{"compound": "cubic cesium silver indium bromide", "method": "LDA", "unit cell volume [Å³]": 1235, "number of formula units Z": 4}
{"compound": "monoclinic In4P3Cl3", "space_group": "Cm", "method": "PBEsol", "unit cell volume (Z = 2) [Å³]": 512.8}
{"compound": "orthorhombic Ca2PaN3", "space_group": "Cmcm", "method": "r2SCAN", "unit cell volume (Z = 4) [Å³]": 404.4}
{"compound": "Pb2SiTeSe3", "space_group": "P21/m", "method": "PET-MAD-S 1.6 (machine-learned potential)", "unit cell volume [Å³]": 421.2, "number of formula units Z": 2}